First-principles data

HSE06 with spin–orbit coupling gives In2TeSe (space group P-6m2, no. 187) an intrinsic carrier conc. (T = 300 K) of 2.9e+13 cm^-3, an intrinsic carrier conc. (T = 600 K) of 2.8e+16 cm^-3 and an intrinsic carrier conc. (T = 900 K) of 3.9e+17 cm^-3.